According to rev-vdW-DF2, ScB3N4 (Pmm2) has a conventional cell volume (Z = 1) of 84.97 Å³.
At the r2SCAN level, TaHf4N5 (I4/m) shows a conventional cell volume of 227.8 Å³ and a number of atoms in the cell of 20.
At the r2SCAN level, thorite (ThSiO4) shows a conventional cell volume (Z = 4) of 323.5 Å³ and a volume per atom of 13.48 Å³.
According to BLYP, CrOCl (Pmmn) (remark: it relaxed far from the starting structure) has a conventional cell volume of 174.2 Å³ and a number of formula units Z of 2.
According to HSE06, Zn4O3S (I-42m) has a conventional cell volume (16 atoms) of 218.8 Å³.
According to PBEsol, SnGaNi (R-3m) has a conventional cell volume (hexagonal axes) of 308.3 Å³, a number of atoms in the cell of 18 and a volume per atom of 17.13 Å³.
According to r2SCAN, HoCsO2 (P63/mmc) has a conventional cell volume of 145.4 Å³ and a number of formula units Z of 2.
According to LDA, Zn3HfLi2 (P4/mmm) has a conventional cell volume of 83.28 Å³ and a number of atoms in the cell of 6.